Calculated properties

* Mg5Ga2Bi in I4/mcm: r²SCAN elastic stiffness constant C11 60.4 GPa, elastic stiffness constant C13 24.3 GPa, elastic stiffness constant C33 32.5 GPa, elastic stiffness constant C44 5.2 GPa, elastic stiffness constant C66 11.9 GPa
* reidite (ZrSiO4) in I41/a: r²SCAN energy separation ΔE to the next valence band 0.00 eV
* ZnBe3Se4 in P-43m, electrons: r2SCAN + SOC Seebeck coefficient (1e+18 cm⁻³ doping, 300 K) -494 μV/K, Seebeck coefficient (1e+19 cm⁻³ doping, 300 K) -298 μV/K, Seebeck coefficient (1e+20 cm⁻³ doping, 300 K) -122 μV/K, Seebeck coefficient (1e+21 cm⁻³ doping, 300 K) -31 μV/K
* YRh2Sn4 in Pnma, No. 62: r²SCAN shortest Rh–Sn bond length 2.68 Å, shortest Y–Sn bond length 3.14 Å
* ZrMnCoP2 in I-4m2, No. 119: r²SCAN unscreened Drude plasma frequency ħω_p 3.80 eV, lowest of the three principal unscreened plasma energies 3.44 eV, lowest bulk plasmon energy 21.50 eV, opaque-surface solar absorptance α_sol 47 %, T_vis of a 10 nm film 29 %, hyperbolic bandwidth 0.00 eV
* Eu3FeO6 in Cmc21: r2SCAN+U local magnetic moment on Fe -3.72 μ_B
* In3O4 in C2/c, No. 15: r²SCAN average volume per atom 13.8 Å³/atom
* NiAs-type barium oxide, (10-10) slab, 13.0 Å thin film: mBEEF (remark: doubtful: it includes the strain energy of another functional's geometry) surface energy per unit area 0.60 J m⁻²
* Sc2Ni3Si in P63/mmc, No. 194: r²SCAN unscreened Drude plasma frequency ħω_p 3.17 eV, lowest of the three principal unscreened plasma energies 2.45 eV, lowest bulk plasmon energy 15.83 eV, plasmonic quality factor −ε1/ε2 at 633 nm 0.02, opaque-surface solar absorptance α_sol 40 %, T_vis of a 10 nm film 21 %
* La5SnSi2 in I4/mcm, No. 140: r²SCAN Bader volume averaged over La sites 27.9 Å³, Bader volume averaged over Sn sites 43.2 Å³, Bader volume averaged over Si sites 30.4 Å³
* BaCu3GaS4 in P3221, No. 154: r²SCAN unsigned quadrupole coupling constant (QCC) of Ga 11.7 MHz, highest NQR transition frequency for Ga 6.35 MHz
* KCu4AsS4 in P21, No. 4: r²SCAN hole eff. mass (5° from [101]) 1.5 mₑ, mh* (∥ b) 1.6 mₑ, hole eff. mass (17° from [10−1]) 4.5 mₑ